Calculated properties

* La2Pd6Si in R-3m: r2SCAN interband part of Im ε(ω) at a photon energy of 0.5 eV 58, interband part of Im ε(ω) at a photon energy of 0.75 eV 31, interband part of Im ε(ω) at a photon energy of 1 eV 21, interband part of Im ε(ω) at a photon energy of 1.25 eV 16, interband part of Im ε(ω) at a photon energy of 1.5 eV 15, interband part of Im ε(ω) at a photon energy of 2 eV 16
* PtGe4 in P4/nbm: r2SCAN interband part of Im ε(ω) at a photon energy of 3 eV 20, interband part of Im ε(ω) at a photon energy of 5 eV 9.2
* BaCu in P6_3/mmc: r2SCAN+rVV10 interband part of Im ε(ω) at a photon energy of 3 eV 5.9, interband part of Im ε(ω) at a photon energy of 5 eV 1.9
* Ba2Mg4GaGe3 in P-4m2: r2SCAN interband part of Im ε(ω) at a photon energy of 0.5 eV 26, interband part of Im ε(ω) at a photon energy of 0.75 eV 19, interband part of Im ε(ω) at a photon energy of 1 eV 16, interband part of Im ε(ω) at a photon energy of 1.25 eV 10, interband part of Im ε(ω) at a photon energy of 1.5 eV 8.2, interband part of Im ε(ω) at a photon energy of 2 eV 10
* Sc2Ni2Ga in C2/c: r2SCAN interband part of Im ε(ω) at a photon energy of 3 eV 13, interband part of Im ε(ω) at a photon energy of 5 eV 8.4
* Pt2Zn3 in Fdd2: r2SCAN interband part of Im ε(ω) at a photon energy of 3 eV 14, interband part of Im ε(ω) at a photon energy of 5 eV 8.5
* La2VAgN in P4/mmm: r2SCAN interband part of Im ε(ω) at a photon energy of 0.5 eV 26, interband part of Im ε(ω) at a photon energy of 0.75 eV 25, interband part of Im ε(ω) at a photon energy of 1 eV 23, interband part of Im ε(ω) at a photon energy of 1.25 eV 21, interband part of Im ε(ω) at a photon energy of 1.5 eV 19, interband part of Im ε(ω) at a photon energy of 2 eV 17
* orthorhombic chromium monoboride: r2SCAN interband part of Im ε(ω) at a photon energy of 0.5 eV 117, interband part of Im ε(ω) at a photon energy of 0.75 eV 61, interband part of Im ε(ω) at a photon energy of 1 eV 55, interband part of Im ε(ω) at a photon energy of 1.25 eV 42, interband part of Im ε(ω) at a photon energy of 1.5 eV 28, interband part of Im ε(ω) at a photon energy of 2 eV 17
* Sr4Au3Al in Pmm2: r2SCAN interband part of Im ε(ω) at a photon energy of 0.5 eV 78, interband part of Im ε(ω) at a photon energy of 0.75 eV 41, interband part of Im ε(ω) at a photon energy of 1 eV 26, interband part of Im ε(ω) at a photon energy of 1.25 eV 16, interband part of Im ε(ω) at a photon energy of 1.5 eV 11, interband part of Im ε(ω) at a photon energy of 2 eV 6.5
* CuGa2Al in P2_1/m: r2SCAN interband part of Im ε(ω) at a photon energy of 0.5 eV 37, interband part of Im ε(ω) at a photon energy of 0.75 eV 34, interband part of Im ε(ω) at a photon energy of 1 eV 28, interband part of Im ε(ω) at a photon energy of 1.25 eV 36, interband part of Im ε(ω) at a photon energy of 1.5 eV 45, interband part of Im ε(ω) at a photon energy of 2 eV 46
* ZnGa2Al in P4/mmm: r2SCAN interband part of Im ε(ω) at a photon energy of 0.5 eV 126, interband part of Im ε(ω) at a photon energy of 0.75 eV 62, interband part of Im ε(ω) at a photon energy of 1 eV 66, interband part of Im ε(ω) at a photon energy of 1.25 eV 53, interband part of Im ε(ω) at a photon energy of 1.5 eV 37, interband part of Im ε(ω) at a photon energy of 2 eV 23
* Rb in Fddd: r2SCAN interband part of Im ε(ω) at a photon energy of 0.5 eV 1.1, interband part of Im ε(ω) at a photon energy of 0.75 eV 0.42, interband part of Im ε(ω) at a photon energy of 1 eV 0.24, interband part of Im ε(ω) at a photon energy of 1.25 eV 0.20, interband part of Im ε(ω) at a photon energy of 1.5 eV 0.20, interband part of Im ε(ω) at a photon energy of 2 eV 0.21
* Cu2Ag7 in I4/mmm: r2SCAN interband part of Im ε(ω) at a photon energy of 3 eV 2.7, interband part of Im ε(ω) at a photon energy of 5 eV 4.0
* Sc6PdIn2 in P-62m: r2SCAN interband part of Im ε(ω) at a photon energy of 0.5 eV 36, interband part of Im ε(ω) at a photon energy of 0.75 eV 29, interband part of Im ε(ω) at a photon energy of 1 eV 31, interband part of Im ε(ω) at a photon energy of 1.25 eV 21, interband part of Im ε(ω) at a photon energy of 1.5 eV 18, interband part of Im ε(ω) at a photon energy of 2 eV 14
* Pd4InBi in C2/m: r2SCAN interband part of Im ε(ω) at a photon energy of 3 eV 8.8, interband part of Im ε(ω) at a photon energy of 5 eV 7.4
* PrMgSi2 in I41/amd: r2SCAN interband part of Im ε(ω) at a photon energy of 0.5 eV 55, interband part of Im ε(ω) at a photon energy of 0.75 eV 32, interband part of Im ε(ω) at a photon energy of 1 eV 29, interband part of Im ε(ω) at a photon energy of 1.25 eV 26, interband part of Im ε(ω) at a photon energy of 1.5 eV 23, interband part of Im ε(ω) at a photon energy of 2 eV 22
* Sc2AlSi2 in C2/m: r2SCAN interband part of Im ε(ω) at a photon energy of 0.5 eV 62, interband part of Im ε(ω) at a photon energy of 0.75 eV 44, interband part of Im ε(ω) at a photon energy of 1 eV 29, interband part of Im ε(ω) at a photon energy of 1.25 eV 30, interband part of Im ε(ω) at a photon energy of 1.5 eV 25, interband part of Im ε(ω) at a photon energy of 2 eV 21
* CaCo2BP in I4mm: r2SCAN interband part of Im ε(ω) at a photon energy of 0.5 eV 19, interband part of Im ε(ω) at a photon energy of 0.75 eV 18, interband part of Im ε(ω) at a photon energy of 1 eV 17, interband part of Im ε(ω) at a photon energy of 1.25 eV 21, interband part of Im ε(ω) at a photon energy of 1.5 eV 21, interband part of Im ε(ω) at a photon energy of 2 eV 19
* ordered ScAs0.8P0.2 in I4/m: r2SCAN interband part of Im ε(ω) at a photon energy of 0.5 eV 3.2, interband part of Im ε(ω) at a photon energy of 0.75 eV 0.66, interband part of Im ε(ω) at a photon energy of 1 eV 4.1, interband part of Im ε(ω) at a photon energy of 1.25 eV 15, interband part of Im ε(ω) at a photon energy of 1.5 eV 16, interband part of Im ε(ω) at a photon energy of 2 eV 14
* Sr3Pd4Ga4 in I-43m: r2SCAN interband part of Im ε(ω) at a photon energy of 0.5 eV 81, interband part of Im ε(ω) at a photon energy of 0.75 eV 85, interband part of Im ε(ω) at a photon energy of 1 eV 46, interband part of Im ε(ω) at a photon energy of 1.25 eV 26, interband part of Im ε(ω) at a photon energy of 1.5 eV 21, interband part of Im ε(ω) at a photon energy of 2 eV 7.1
* Pd8Ga2Sb in C2/m: r2SCAN interband part of Im ε(ω) at a photon energy of 0.5 eV 80, interband part of Im ε(ω) at a photon energy of 0.75 eV 44, interband part of Im ε(ω) at a photon energy of 1 eV 27, interband part of Im ε(ω) at a photon energy of 1.25 eV 22, interband part of Im ε(ω) at a photon energy of 1.5 eV 19, interband part of Im ε(ω) at a photon energy of 2 eV 15
* La3IrPd2 in Cmmm: r2SCAN interband part of Im ε(ω) at a photon energy of 3 eV 12, interband part of Im ε(ω) at a photon energy of 5 eV 10
* Ca2MgPt3 in R-3m: r2SCAN interband part of Im ε(ω) at a photon energy of 3 eV 9.0, interband part of Im ε(ω) at a photon energy of 5 eV 4.9
* CoIrGe4 in P4/mmm: r2SCAN interband part of Im ε(ω) at a photon energy of 3 eV 11, interband part of Im ε(ω) at a photon energy of 5 eV 13